formula	space group	theory	distance to the next valence band of its spin [eV]
Am2NbO6Sc	#14	DFT-r2SCAN	0.00